Simulation summary

Task: estimate the DFT (PBEsol) result for Pb2SiC (Cm).
Answer: unit-cell volume 367.6 Å³ and number of atoms in the cell 16

Task: estimate the r2SCAN meta-GGA result for GaReSi (P4/nmm).
Answer: volume of the conventional unit cell 81.60 Å³ and number of formula units Z 2

Task: estimate the HSE06 hybrid DFT result for AlN (F-43m).
Answer: unit-cell volume 83.13 Å³ and number of formula units Z 4

Task: estimate the HSE06 hybrid DFT result for PbCuLa (P63mc).
Answer: volume of the unit cell 153.4 Å³ and number of atoms in the cell 6